Within r²SCAN, IrPtZn2 [P4/mmm] is found to have a plasma frequency of 6.15 eV, a rms Fermi velocity of 9.37 ×10⁵ m/s, a resistivity times mean free path of 12.7 ×10⁻¹⁶ Ω m², a lowest plasma frequency of 5.78 eV, a highest plasma frequency of 6.33 eV and a resistivity times mean free path along best axis of 11.9 ×10⁻¹⁶ Ω m².
trigonal DyErGeCl2 [No. 156] was studied in r2SCAN+rVV10, where its hole mass (in the ab plane) equals 0.65 m_e and its hole mass (along c) equals 17 m_e.
A (1 0 -1)-oriented surface of monoclinic Na2Zn(OH)4 [No. 14] (terminated by NaO over H, from the bulk band edges) was studied in HSE, where its surface ionization energy equals 6.5 eV.
Within r2SCAN+SOC, electrons in Cu3TaTeSe2S [Cm] is found to have a highest power factor over relaxation time (300 K) of 15 ×10¹⁰ W/(m K² s), a highest power factor over relaxation time (600 K) of 28 ×10¹⁰ W/(m K² s) and a highest power factor over relaxation time (900 K) of 33 ×10¹⁰ W/(m K² s).
Within HSE, a (1 1 -2)-oriented surface of monoclinic K4(H6TeO6)(P4O12)·2H2O [No. 15] (terminated by H (out of H2O3) over O (out of K2HO2), O, H, K2HO (out of K2HO2), KO2P, HO3 (out of H2O3) and P, from the bulk band edges) is found to have a surface electron affinity of 1.9 eV.
Within r2SCAN0, tetragonal Cd4SbAsI2 [No. 82] is found to have a calculated band gap of 2.2 eV.
Within r2SCAN+rVV10, Mg2GeO4(110) deposited on ZnRh2O4(110) is found to have a work of separation of 4.41 J/m² and a shortest distance across of 1.77 Å.
BiRh(SeO3)3 [P212121] was studied in r²SCAN, where its energy above hull equals 0.0 meV/atom, its cohesive energy equals 3.86 eV/atom, its density equals 5.49 g/cm³ and its formation energy with spin-orbit coupling equals -0.905 eV/atom.